Simulation summary

Compound	Space group	Theory	RPA equilibrium volume [Å³ per atom]
AgPt2Se3	#164	the RPA on the volume (on r²SCAN's orbitals)	20.56
MgHgCd2S4	#121	the RPA on the volume (on r²SCAN's orbitals)	24.46